DFT results

With r²SCAN, we obtain for hexagonal Al3FeTa2 [P63/mmc] a Ta-5d N(EF) per eV per Ta atom of 0.50, a Fe-3d N(EF) per eV per Fe atom of 0.63 and an Al-3p N(EF) per eV per Al atom of 0.11.
Calculations on trigonal Pd2Fe [P-3m1] with r²SCAN yield a Fe-3d N(EF) per eV per Fe atom of 0.87 and a Pd-4d N(EF) per eV per Pd atom of 0.35.
With r²SCAN, we obtain for cubic AlRhNiSc [F-43m] a Sc-3d N(EF) per eV per Sc atom of 0.47, a Ni-3d N(EF) per eV per Ni atom of 0.82, a Rh-4d N(EF) per eV per Rh atom of 0.61 and an Al-3p N(EF) per eV per Al atom of 0.47.
Calculations on cubic CuPt7 [Fm-3m] with r²SCAN yield a Pt-5d N(EF) per eV per Pt atom of 1.24 and a Cu-3d N(EF) per eV per Cu atom of 0.16.
With r²SCAN, we obtain for tetragonal PtMn2Hf3 [P4/mmm] a Hf-5d N(EF) per eV per Hf atom of 0.14, a Mn-3d N(EF) per eV per Mn atom of 0.58 and a Pt-5d N(EF) per eV per Pt atom of 0.079.
With r²SCAN, we obtain for monoclinic Ag5Hf [C2/m] a Hf-5d N(EF) per eV per Hf atom of 1.43 and an Ag-4d N(EF) per eV per Ag atom of 0.060.
Calculations on triclinic Sn3Y2 [P-1] with r²SCAN yield an Y-4d N(EF) per eV per Y atom of 0.67, a Sn-5s N(EF) per eV per Sn atom of 0.032 and a Sn-5p N(EF) per eV per Sn atom of 0.27.
Calculations on CrPt6Ag [P4/mmm] with r²SCAN yield a Cr-3d N(EF) per eV per Cr atom of 1.13, a Pt-5d N(EF) per eV per Pt atom of 0.99 and an Ag-4d N(EF) per eV per Ag atom of 0.12.
With r²SCAN, we obtain for monoclinic Sc4AsTeSe2 [P2/m] a Sc-3d N(EF) per eV per Sc atom of 0.89, an As-4s N(EF) per eV per As atom of 0.004, an As-4p N(EF) per eV per As atom of 0.051, a Te-5s N(EF) per eV per Te atom of 0.003, a Te-5p N(EF) per eV per Te atom of 0.074 and a Se-4p N(EF) per eV per Se atom of 0.053.
Calculations on Hf4Al3 [P6/mmm] with r²SCAN yield a Hf-5d N(EF) per eV per Hf atom of 0.44 and an Al-3p N(EF) per eV per Al atom of 0.096.
Calculations on monoclinic AuBa4 [Cm] with r²SCAN yield a Ba-5d N(EF) per eV per Ba atom of 0.77 and an Au-5d N(EF) per eV per Au atom of 0.037.
Calculations on monoclinic In5Pd2Mg4 [P2/m] with r²SCAN yield a Pd-4d N(EF) per eV per Pd atom of 0.13, an In-5s N(EF) per eV per In atom of 0.087 and an In-5p N(EF) per eV per In atom of 0.42.